DFT results

compound  symmetry  system  functional  remark  result  observed
AlGe  Cmc21  -  r²SCAN  -  imaginary part of the interband dielectric function at 3 eV 24; imaginary part of the interband dielectric function at 5 eV 9.6  -
Ti3SnO7  P21/m  holes  r2SCAN + spin-orbit coupling  -  Seebeck coefficient α for a doping density of 1e+18/cm³ at 900 K 779 uV/K; Seebeck coefficient α for a doping density of 1e+19/cm³ at 900 K 583 uV/K; Seebeck coefficient α for a doping density of 1e+20/cm³ at 900 K 385 uV/K; Seebeck coefficient α for a doping density of 1e+21/cm³ at 900 K 186 uV/K  -
hexagonal samarium(III) hydride  P3̄c1  -  HSE06  4f levels left out  calculated band gap 0.4 eV  -
CaFeIrC₂  Cm  -  r²SCAN  -  B0 104 GPa  -
Hf₄SiC₂S  P6̄m2  -  r²SCAN  -  formation enthalpy -1.2 eV/atom  -
Ba₂ScFeO₆  P4/mmm  ↑↑ spin arrangement  rVV10  -  net magnetization 0.3 μB/atom  -
InTiN₂  R3m  -  r²SCAN  -  net magnetization 0.0 μB/atom  -
ullmannite-type PdSbS  P2₁3  -  r²SCAN  -  phonon cutoff energy 37 meV  -
Cu₃AlTe₄  P4̄3m  -  r²SCAN  -  volume 25 Å3/atom  -
Ag(111)/zinc blende-structured SiC(110) interface  -  -  r2SCAN+rVV10  this method failed its lab check  separation work 1.86 J/m^2; work of adhesion Wad (at most 2γ_metal) 1.86 J/m^2; equilibrium wetting angle θeq 60 deg  Ag on SiC: work of adhesion 0.191 J/m² (ceramic, 1283 K, liquid metal, hot-pressed SiC, sessile drop contact angle)
MgS/ZnS₀.₆₈₇₅Te₀.₃₁₂₅ heterostructure grown on ZnS₀.₆₈₇₅Te₀.₃₁₂₅(001)  -  -  HSE06 + spin-orbit coupling  -  calculated band gap Eg of MgS 4.558 eV  -
cubic perovskite potassium trifluoronickelate  -  +1.5% (001) biaxial strain  r²SCAN  doubtful  direction-averaged hole mass mh (harmonic mean) 8.454 m0  -